P63/mmc MoSe2(0001) on R-3c Al2O3(0001); r²SCAN+rVV10 with HSE06 band edges; valence band step from Al2O3 to MoSe2 2.03 eV; conduction band step from Al2O3 to MoSe2 -4.77 eV